Simulation summary

compound & symmetry & case & theory & remark & result \\
\hline
P4/nmm LaSF(001) on F-43m AlP(100), fit 2 & - & - & r2SCAN+rVV10 & - & work of interfacial separation 1.13 J m⁻²; closest atomic contact across the interface 2.51 Å; interfacial dipole energy -0.822 eV \\
KHg$_{4}$Bi$_{3}$ & P4/mmm & -4.5% biaxial strain in the (001) plane & HSE & doubtful & density of states within about 0.2 eV of the Fermi energy 0.346 states/eV per atom \\
NiGeO$_{3}$ & Pmma & - & HSE & - & ε$_{∞}$ 3.72; index of refraction (n) 1.93; linear birefringence 0.068; reflectance in the transparent region below the gap 0.101; electronic polarizability 6.28 Å³ per formula unit \\
GeO & Pca2$_{1}$ & substitutional magnesium on the germanium site & HSE & further charges may be stable & (0/2−) level relative to the valence band maximum 2.00 eV; (0/2−) level's depth below the conduction band minimum 0.71 eV \\
Ti2Te3 & R-3 & I substituting for Te, 1 in 18 & r2SCAN+SOC & - & density of states within about 0.4 eV of the Fermi energy 0.769 states/eV per atom \\
BTe & R$\bar{3}$m & - & r2SCAN+rVV10 & - & pressure coefficient of the band gap dE_g/dP -234 meV/GPa; calculated slope of E$_{g}$ versus the natural logarithm of volume 6.38 eV; calculated hydrostatic deformation potential of the lowest direct gap (dE/d ln V) 3.54 eV; bulk modulus B 27.2 GPa \\
Y$_{8}$In$_{2}$Ga & C2/m & - & r²SCAN & - & principal component of the electric field gradient at the indium site 6.28 ×10²¹ V/m²; EFG asymmetry parameter η at the In site 0.33; In quadrupolar coupling constant C$_{Q}$ (absolute value) 117 MHz; frequency of the uppermost In NQR line 19.4 MHz; principal component of the electric field gradient at the gallium site 2.38 ×10²¹ V/m²; EFG asymmetry parameter η at the Ga site 0.03 \\
Y3MgCuAu2In2 & Amm2 & - & r²SCAN & - & (ρλ)_max (worst transport axis) 42.4 ×10⁻¹⁶ Ω m² \\
C$_{15}$H$_{14}$CoN$_{2}$O$_{4}$ & P$\bar{1}$ & - & r2SCAN+rVV10 & - & elastic constant C$_{11}$ 24.5 GPa; elastic constant C$_{12}$ 13.0 GPa; elastic constant C$_{13}$ 32.1 GPa; elastic constant C$_{22}$ 33.9 GPa; elastic constant C$_{23}$ 12.3 GPa; elastic constant C$_{33}$ 72.5 GPa \\
Rb$_{2}$RhF$_{6}$ (11$\bar{2}$0) surface & P$\bar{3}$m1 & 5.9 Å film & r²SCAN & - & mean nearest-neighbour distance 2.100 Å; z$_{max}$ − z$_{min}$ of the slab's atomic positions 5.185 Å; closest atom–atom distance 1.869 Å \\
TaO$_{2}$ & I4$_{1}$/a & - & r2SCAN shifted to the HSE06 gap & - & calculated energy difference ΔE (absorption onset minus band gap) 0.33 eV; photon energy hν at the 10 per micron onset of direct absorption 1.59 eV; 589 nm absorption coefficient due to k-conserving transitions 36 per μm; maximum theoretical PV efficiency for a 0.5-micrometer-thick absorber (direct absorption only) 23.5 % \\
YWN$_{2}$ & Pnma & - & r²SCAN & - & L* (CIELAB colour) 65; CIELAB a* 3; yellowness (b*) -3; CIELAB chroma C* 4 \\
RbKSeO$_{3}$ & P$\bar{3}$m1 & - & r²SCAN & - & average QTAIM atomic volume of Rb 26.6 Å³; average QTAIM atomic volume of K 19.1 Å³; average QTAIM atomic volume of Se 19.4 Å³; average QTAIM atomic volume of O 17.9 Å³ \\
KNa$_{2}$P$_{3}$O$_{9}$ & P$\bar{1}$ & - & r2SCAN + spin-orbit coupling & - & r2SCAN-calculated gap including spin-orbit effects 6.03 eV \\
K$_{3}$Ce$_{3}$PuO$_{8}$ & R$\bar{3}$m & - & r2SCAN+U & - & max. atomic-sphere spin moment m$_{s}$ 3.62 Bohr magnetons \\
C$_{22}$H$_{26}$F$_{6}$N$_{6}$O$_{8}$PtS$_{2}$ & P$\bar{1}$ & - & r2SCAN+rVV10 & - & n(C 2p) per atom summed over filled states 2.6; mean energy of the filled carbon 2p states measured from the valence band edge -5.33 eV; n(O 2p) per atom summed over filled states 4.6; mean energy of the filled oxygen 2p states measured from the valence band edge -4.02 eV; n(S 3p) per atom summed over filled states 1.4; mean energy of the filled sulfur 3p states measured from the valence band edge -6.79 eV \\
BaPt$_{2}$In$_{2}$ & C2/c & - & r²SCAN & - & density of states at the Fermi level 0.49 per eV per atom \\
P63/mmc Hf2S(10-10) on P42/mmc PtS(100) & - & - & r2SCAN+rVV10 & - & closest atomic contact across the interface 2.54 Å; interfacial dipole energy -1.77 eV \\
V$_{5}$Cr$_{4}$Mn & P4/mmm & - & r²SCAN & - & avg. spin mag. moment per Mn (own + induced) 2.1 Bohr magnetons \\
YScNb2O8 & P2 & - & r2SCAN+D3(BJ) & - & one-third of the trace of the high-frequency dielectric tensor 4.839; orientationally averaged refractive index in the long-wavelength limit 2.200 \\
Fe$_{3}$Ga & Pm$\bar{3}$n & - & r²SCAN & - & real permittivity ε′ at 633 nm -7.9; imaginary part of the dielectric function at 633 nm 21 \\
VWCo$_{6}$ & P$\bar{6}$m2 & - & r²SCAN & - & total magnetic moment per atom 0.36 Bohr magnetons per atom \\
CaMg$_{30}$HfO$_{32}$ & P4/mmm & - & r²SCAN & - & total magnetic moment per atom 0.00 Bohr magnetons per atom \\
Rb$_{2}$KAu$_{3}$Bi$_{2}$ & R$\bar{3}$m & at 2 GPa & GGA-PBEsol & - & lattice parameter a 6.144 Å; unit-cell parameter c 21.76 Å; volumetric mass density 8.535 g/cm^3; mean nearest-neighbour distance 3.055 Å; shortest K nearest-neighbour distance 3.858 Å; longest K–neighbour distance in the first coordination sphere 4.038 Å \\